Computed values

PBE+D3(BJ) gives BaBiS2F (space group P4/nmm) a conventional cell volume of 244.2 Å³, a number of atoms in the cell of 10 and a volume per atom of 24.42 Å³.
r²SCAN gives Re2O5(OH) (space group Amm2) a unit cell volume of 214.4 Å³, a number of atoms in the cell of 18 and a volume per atom of 11.91 Å³.
r²SCAN gives YCu5S4 (space group Immm) a unit cell volume (Z = 2) of 328.4 Å³ and a volume per atom of 16.42 Å³.
GFN1-xTB (tight binding) predicts that zinc-blende aluminum phosphide has a cell volume V of 172.0 Å³, a number of atoms in the cell of 8 and a volume per atom of 21.50 Å³.